Calculated properties

| formula | method | remark | result |
|---|---|---|---|
| Ge0.25Te0.15Se0.6 glass | r²SCAN+rVV10 | a learned potential made the glass | constant-volume specific heat (harmonic approximation, 500 K) 0.289 J g⁻¹ K⁻¹; constant-volume specific heat (harmonic approximation, 600 K) 0.291 J g⁻¹ K⁻¹ |
| Ge0.17Sb0.48Te0.35 glass | r²SCAN+rVV10 | a learned potential made the glass | constant-volume specific heat (harmonic approximation, 100 K) 0.176 J g⁻¹ K⁻¹; constant-volume specific heat (harmonic approximation, 150 K) 0.196 J g⁻¹ K⁻¹; constant-volume specific heat (harmonic approximation, 200 K) 0.204 J g⁻¹ K⁻¹; constant-volume specific heat (harmonic approximation, 250 K) 0.208 J g⁻¹ K⁻¹; constant-volume specific heat (harmonic approximation, 300 K) 0.211 J g⁻¹ K⁻¹; constant-volume specific heat (harmonic approximation, 400 K) 0.213 J g⁻¹ K⁻¹ |
| Cu0.74Y0.26 glass | DFT-r2SCAN | a learned potential made the glass | constant-volume specific heat (harmonic approximation, 500 K) 0.350 J g⁻¹ K⁻¹; constant-volume specific heat (harmonic approximation, 600 K) 0.352 J g⁻¹ K⁻¹ |
| Sb0.43Se0.57 glass | r²SCAN+rVV10 | a learned potential made the glass | constant-volume specific heat (harmonic approximation, 500 K) 0.253 J g⁻¹ K⁻¹; constant-volume specific heat (harmonic approximation, 600 K) 0.254 J g⁻¹ K⁻¹ |
| In0.86Zn0.14O1.43 glass | r²SCAN+rVV10 | a learned potential made the glass | constant-volume specific heat (harmonic approximation, 100 K) 0.173 J g⁻¹ K⁻¹; constant-volume specific heat (harmonic approximation, 150 K) 0.248 J g⁻¹ K⁻¹; constant-volume specific heat (harmonic approximation, 200 K) 0.304 J g⁻¹ K⁻¹; constant-volume specific heat (harmonic approximation, 250 K) 0.344 J g⁻¹ K⁻¹; constant-volume specific heat (harmonic approximation, 300 K) 0.372 J g⁻¹ K⁻¹; constant-volume specific heat (harmonic approximation, 400 K) 0.406 J g⁻¹ K⁻¹ |
| amorphous Sb27Ge5S50Se18 | r²SCAN+rVV10 | a learned potential made the glass | constant-volume specific heat (harmonic approximation, 100 K) 0.234 J g⁻¹ K⁻¹; constant-volume specific heat (harmonic approximation, 150 K) 0.288 J g⁻¹ K⁻¹; constant-volume specific heat (harmonic approximation, 200 K) 0.318 J g⁻¹ K⁻¹; constant-volume specific heat (harmonic approximation, 250 K) 0.335 J g⁻¹ K⁻¹; constant-volume specific heat (harmonic approximation, 300 K) 0.346 J g⁻¹ K⁻¹; constant-volume specific heat (harmonic approximation, 400 K) 0.357 J g⁻¹ K⁻¹ |
| Zr0.667Ni0.333 glass | DFT-r2SCAN | a learned potential made the glass | constant-volume specific heat (harmonic approximation, 100 K) 0.221 J g⁻¹ K⁻¹; constant-volume specific heat (harmonic approximation, 150 K) 0.264 J g⁻¹ K⁻¹; constant-volume specific heat (harmonic approximation, 200 K) 0.282 J g⁻¹ K⁻¹; constant-volume specific heat (harmonic approximation, 250 K) 0.292 J g⁻¹ K⁻¹; constant-volume specific heat (harmonic approximation, 300 K) 0.297 J g⁻¹ K⁻¹; constant-volume specific heat (harmonic approximation, 400 K) 0.303 J g⁻¹ K⁻¹ |
| Si0.62Al0.2B0.12P0.06O1.87 glass | r²SCAN+rVV10 | a learned potential made the glass | constant-volume specific heat (harmonic approximation, 100 K) 0.270 J g⁻¹ K⁻¹; constant-volume specific heat (harmonic approximation, 150 K) 0.423 J g⁻¹ K⁻¹; constant-volume specific heat (harmonic approximation, 200 K) 0.553 J g⁻¹ K⁻¹; constant-volume specific heat (harmonic approximation, 250 K) 0.663 J g⁻¹ K⁻¹; constant-volume specific heat (harmonic approximation, 300 K) 0.756 J g⁻¹ K⁻¹; constant-volume specific heat (harmonic approximation, 400 K) 0.898 J g⁻¹ K⁻¹ |
| Ta0.6Ba0.4O1.9 glass | r²SCAN+rVV10 | a learned potential made the glass | constant-volume specific heat (harmonic approximation, 100 K) 0.147 J g⁻¹ K⁻¹; constant-volume specific heat (harmonic approximation, 150 K) 0.199 J g⁻¹ K⁻¹; constant-volume specific heat (harmonic approximation, 200 K) 0.238 J g⁻¹ K⁻¹; constant-volume specific heat (harmonic approximation, 250 K) 0.267 J g⁻¹ K⁻¹; constant-volume specific heat (harmonic approximation, 300 K) 0.289 J g⁻¹ K⁻¹; constant-volume specific heat (harmonic approximation, 400 K) 0.317 J g⁻¹ K⁻¹ |
| Zr0.67W0.28Si0.05 glass | DFT-r2SCAN | a learned potential made the glass | constant-volume specific heat (harmonic approximation, 100 K) 0.157 J g⁻¹ K⁻¹; constant-volume specific heat (harmonic approximation, 150 K) 0.186 J g⁻¹ K⁻¹; constant-volume specific heat (harmonic approximation, 200 K) 0.199 J g⁻¹ K⁻¹; constant-volume specific heat (harmonic approximation, 250 K) 0.205 J g⁻¹ K⁻¹; constant-volume specific heat (harmonic approximation, 300 K) 0.209 J g⁻¹ K⁻¹; constant-volume specific heat (harmonic approximation, 400 K) 0.213 J g⁻¹ K⁻¹ |
| Ge0.33Te0.45Se0.22 glass | r²SCAN+rVV10 | a learned potential made the glass | constant-volume specific heat (harmonic approximation, 100 K) 0.190 J g⁻¹ K⁻¹; constant-volume specific heat (harmonic approximation, 150 K) 0.219 J g⁻¹ K⁻¹; constant-volume specific heat (harmonic approximation, 200 K) 0.232 J g⁻¹ K⁻¹; constant-volume specific heat (harmonic approximation, 250 K) 0.239 J g⁻¹ K⁻¹; constant-volume specific heat (harmonic approximation, 300 K) 0.243 J g⁻¹ K⁻¹; constant-volume specific heat (harmonic approximation, 400 K) 0.247 J g⁻¹ K⁻¹ |
| Ti0.5Al0.2Te0.3O1.9 glass | r²SCAN+rVV10 | a learned potential made the glass | constant-volume specific heat (harmonic approximation, 100 K) 0.210 J g⁻¹ K⁻¹; constant-volume specific heat (harmonic approximation, 150 K) 0.324 J g⁻¹ K⁻¹; constant-volume specific heat (harmonic approximation, 200 K) 0.414 J g⁻¹ K⁻¹; constant-volume specific heat (harmonic approximation, 250 K) 0.484 J g⁻¹ K⁻¹; constant-volume specific heat (harmonic approximation, 300 K) 0.536 J g⁻¹ K⁻¹; constant-volume specific heat (harmonic approximation, 400 K) 0.605 J g⁻¹ K⁻¹ |